Computed values

r²SCAN+D4 gives IrSeI (P4_2/mmc) a net moment per formula unit of 0.00 μB.
HSE06 hybrid DFT gives KTlGaAlSe4 (P-42c) a total magnetic moment of 0.00 μB per formula unit.
r2SCAN meta-GGA predicts that Mn2Be (I4/mcm) has a total spin moment per formula unit of 0.00 μB.
r²SCAN+rVV10 gives SiTe (Cmcm) a total magnetic moment of 0.00 μB per formula unit.
r2SCAN meta-GGA predicts that ScTaGe (I4/mmm) (remark: the magnetic order is undecided) has a net moment of 0.00 μB/formula unit.
DFT (PBE) predicts that Ba2MgCd3Bi4 (P-4m2) has a total magnetic moment per formula unit of 0.00 μB.
r2SCAN meta-GGA predicts that Ac4Sb3F3 (R-3m) has a total spin moment of 0.00 μB/formula unit.
HSE06 hybrid DFT gives VCrP2Se8 (C2) (remark: another spin order may be lower) a total magnetic moment of 5.00 μB per formula unit.
r2SCAN meta-GGA gives YbPtZn (Pnma) a magnetic moment per formula unit of 0.00 μB.
DFT (PBE) predicts that thiospinel CuIr2S4 (Fd-3m) has a total spin moment of 0.00 μB/formula unit.
r2SCAN meta-GGA predicts that NaSr5GeSe5 (Amm2) has a total magnetic moment of 0.00 μB/formula unit.
r²SCAN+U predicts that K2NaNi3O6 (C2/m) has a net magnetic moment of 0.00 μB/formula unit.